cadmium lead telluride (CdPbTe2) in P4/mmm by DFT (PBEsol) -> volume of the unit cell (4 atoms) 120.9 Å³
hcp Y by DFT (r2SCAN) -> volume of the conventional unit cell 67.03 Å³, number of atoms in the cell 2